r2SCAN+rVV10 run on RbGeIBr2 in P21/m finished: energy above the ground-state hull = 8 meV atom⁻¹, cohesive energy per atom = 2.94 eV/atom, calculated density = 4.13 g/cm3, SOC-corrected formation energy = -1.076 eV/atom
r2SCAN+U run on Cu2AgLaF8 in I-4 finished: energy above the ground-state hull = 93 meV atom⁻¹, calculated density = 5.22 g/cm3
r2SCAN+U run on UCeRa2O6 in Fm-3m finished: energy above the ground-state hull = 0.0 meV atom⁻¹, calculated density = 8.43 g/cm3
r2SCAN+U run on CrCaB3O7 in Cmme finished: energy above the ground-state hull = 0.0 meV atom⁻¹, calculated density = 3.73 g/cm3